Simulation summary

[r2SCAN meta-GGA] Sr3Sc2O5Se [P4/mmm, No. 123]: computed direct band gap = 3.704 eV
[r2SCAN meta-GGA] Th2CI3 [C2/m, No. 12] (remark: the magnetic order is undecided): largest site-resolved magnetic moment = 0.03 Bohr magnetons, magnetic polarization J = 0.01 T, absolute value of the spin polarization at EF = 38 %
[r2SCAN meta-GGA] Gd2Ru3Ge5 [Ibam, No. 72]: number of electrons in occupied 4s states per Ge atom = 1.3, centre of gravity of the occupied Ge 4s states with respect to the Fermi energy = -9.17 eV, number of electrons in occupied 4p states per Ge atom = 2.7, centre of gravity of the occupied Ge 4p states with respect to the Fermi energy = -3.66 eV
[r²SCAN+rVV10] CrSiSe3 [R-3, No. 148], 300 K: median velocity of phonons carrying heat along the worst-conducting direction = 1.4 km s⁻¹, κ-weighted median phonon lifetime for transport along the least conductive direction = 71 ps
[DFT (PBEsol)] Cu4InSn [F-43m, No. 216]: lowest Γ-point phonon frequency excluding acoustic modes (imaginary reported as negative) = 56.46 cm⁻¹, λep = 0.273, electron mean free path (EMFP) at 300 K = 16.01 nm
[r²SCAN and r²SCAN+rVV10] molybdenum trioxide [Pc, No. 7]: highest polar longitudinal optical phonon frequency = 1022 cm⁻¹
[r2SCAN meta-GGA] VMo2 [I4/mmm]: Vzz(V) = -0.04 ×10²¹ V/m², asymmetry parameter of the electric field gradient at V = 0.00, magnitude of the V quadrupole coupling constant = 0.056 MHz, highest V NQR frequency = 0.012 MHz, Vzz(Mo) = -0.17 ×10²¹ V/m², asymmetry parameter of the electric field gradient at Mo = 0.00
[r2SCAN meta-GGA] Sc2WRu5Si2 [P4/mbm, No. 127]: ρλ figure of merit along the worst transport axis = 198 ×10⁻¹⁶ Ω m²
[r²SCAN with HSE06 band edges] ilmenite lithium niobate, Mn dopant on a Li site (remark: further charges may be stable): FWHM at 300 K of the luminescence from electron capture by a centre of charge +2 = 0.66 eV
[r²SCAN+rVV10] In2TeSe4 [I4/m], (100) surface, ending in Se over Se and In2Te: surface energy σ = 0.37 J/m²
[r²SCAN-L] ordered LaZn0.25Cd0.5Hg0.25Si [C2, No. 5], pressurized to 6 GPa: average DOS within approximately ±0.4 eV of the Fermi level = 0.581 states/eV per atom
[r²SCAN+U shifted to the HSE06 gap] KV3O7 [C2/m, No. 12]: computed absorption onset energy minus bandgap = 0.07 eV, photon energy at which the direct absorption coefficient reaches 10 μm⁻¹ = 2.66 eV, 589 nm absorption coefficient due to k-conserving transitions = 0.00 per μm, photovoltaic efficiency limit of a 0.5 μm film from direct optical transitions = 15.5 %
[DFT (PBEsol)] HfSnO4 [I41/amd]: maximum zone-centre phonon frequency ω_max of the modelled cell = 838.5 cm⁻¹
[r²SCAN shifted to the HSE06 gap] K2Co3S4 [Fmmm, No. 69]: computed absorption onset energy minus bandgap = 0.50 eV, photon energy at which the direct absorption coefficient reaches 10 μm⁻¹ = 2.99 eV, 589 nm absorption coefficient due to k-conserving transitions = 0.00 per μm, photovoltaic efficiency limit of a 0.5 μm film from direct optical transitions = 5.0 %
[r2SCAN meta-GGA] InGeNbO6 [P42nm, No. 102]: highest polar longitudinal optical phonon frequency = 814 cm⁻¹
[r²SCAN+rVV10 with HSE06 band edges] tetragonal Cu2CdGeSe4(001)/cubic Rb2Te(110) stack: valence band offset ΔEv (positive if lower in Rb2Te) = 0.283 eV, conduction band offset ΔEc (positive if lower in Rb2Te) = -1.41 eV